Crystal & Symmetry & Functional & Result \\
\hline
Mg$_2$Au$_3$ & I4/mmm, No. 139 & r2SCAN meta-GGA & G 29.9 GPa; elastic modulus 81.7 GPa; Poisson's ratio (μ) 0.37; ρ$_{calc}$ 12.1 g/cc; bulk modulus B 100 GPa; universal elastic anisotropy index 5.0 \\
PdCuAuAl & F$\bar{4}$3m, No. 216 & r2SCAN meta-GGA & G 29.8 GPa; elastic modulus 84.4 GPa; Poisson's ratio (μ) 0.42; ρ$_{calc}$ 11.4 g/cc; bulk modulus B 166 GPa; universal elastic anisotropy index 23 \\
Fe2Co5 & C2/m & r2SCAN meta-GGA & G 113 GPa; elastic modulus 285 GPa; Poisson's ratio (μ) 0.26; ρ$_{calc}$ 8.59 g/cc; bulk modulus B 200 GPa; universal elastic anisotropy index 0.78 \\
C$_{16}$H$_{12}$CdCl$_2$N$_4$O$_2$ & C2/c, No. 15 & r²SCAN+rVV10 & G 7.2 GPa; elastic modulus 18.7 GPa; Poisson's ratio (μ) 0.29; ρ$_{calc}$ 2.01 g/cc; bulk modulus B 13.6 GPa; universal elastic anisotropy index 2.7 \\
CeS2Br2 & C2/m & r²SCAN+rVV10 & G 8 GPa; elastic modulus 20 GPa \\
Ni$_4$BiAs$_3$ & Cmcm, No. 63 & r2SCAN meta-GGA & G 45 GPa; elastic modulus 120 GPa \\
WPdB & Cmcm, No. 63 & r2SCAN meta-GGA & G 109 GPa; elastic modulus 288 GPa; Poisson's ratio (μ) 0.32; ρ$_{calc}$ 14.1 g/cc; bulk modulus B 273 GPa; universal elastic anisotropy index 2.1 \\
Sr$_2$ScWO$_6$ & P$\bar{1}$, No. 2 & r²SCAN+U & G 54.8 GPa; elastic modulus 148 GPa; Poisson's ratio (μ) 0.35; ρ$_{calc}$ 6.40 g/cc; bulk modulus B 163 GPa; universal elastic anisotropy index 2.4 \\